Formula  Symmetry  Theory  Unit-cell volume [Å³]  Number of formula units Z
ZnCd3Se2S2  Pm, #6  PET-OMat-S (machine-learned potential)  210.4  1